Within r2SCAN+rVV10, Al₂Ba₆O₁₂Te (Fmmm) is found to have a magnetic moment of 0.00 μB per formula unit.